Computed values

With DFT (r2SCAN), we obtain for Pr2Os3B5 [C2] (remark: 4f moments left out) a net magnetization of 0.00 μ_B/atom.
With r²SCAN+rVV10, we obtain for Pa2GaSb3 [P-4m2, No. 115] a net magnetization of 0.00 μ_B/atom.
Calculations on Cs3CuTiSe4 [P2/c, No. 13] with DFT (r2SCAN) yield a net magnetization of 0.00 μ_B/atom.
With DFT (r2SCAN), we obtain for CuAl2Cl8 [P21/c] (remark: the magnetic order is undecided) a net magnetization of 0.09 μ_B/atom.
With DFT-PBE, we obtain for NbCoAs [Pnma] a net magnetization of 0.00 μ_B/atom.
Calculations on Sc3C2Cl [P-3m1, No. 164] with DFT (r2SCAN) yield a net magnetization of 0.00 μ_B/atom.
With r²SCAN+rVV10, we obtain for NiHfS2 [R3m] a net magnetization of 0.00 μ_B/atom.
Calculations on BaPd2Al5 [Immm, No. 71] with DFT-PBEsol yield a net magnetization of 0.00 μ_B/atom.
With r²SCAN+rVV10, we obtain for Zn10As2S13 [Cm, No. 8] a net magnetization of 0.00 μ_B/atom.
With DFT (r2SCAN), we obtain for ScNb2B2 [P4/mbm] a net magnetization of 0.00 μ_B/atom.
With DFT (r2SCAN), we obtain for SrCeGa4 [P6/mmm, No. 191] (remark: the magnetic order is undecided) a net magnetization of 0.00 μ_B/atom.
Calculations on Sr2TiSnO6 [P2_1/c, No. 14] with DFT (r2SCAN) yield a net magnetization of 0.00 μ_B/atom.
With r²SCAN+U+rVV10, we obtain for LiTiCl3 [F222] a net magnetization of 0.00 μ_B/atom.
Calculations on BaMg2Pb2 [I4/mmm, No. 139] with DFT (r2SCAN) yield a net magnetization of 0.00 μ_B/atom.
Calculations on PdTcCl6 [P-1, No. 2] with r²SCAN+rVV10 yield a net magnetization of 0.00 μ_B/atom.
Calculations on LiVN2 [R-3m, No. 166] with r²SCAN+rVV10 yield a net magnetization of 0.00 μ_B/atom.